First-principles data

Zr4SiC3 (P63/mmc) by r²SCAN => bulk modulus K 186 GPa
W2Ir3Ru3 (P-3m1), with the lattice vectors of Nb2Ir3Ru3 by MACE-MPA-0 (machine-learned potential) => bulk modulus K 328 GPa
MoPt2-type CrNi2 (Immm) by GGA-PBEsol => bulk modulus K 225 GPa
Pt2Cu2Al (R-3m) by r²SCAN => bulk modulus K 190 GPa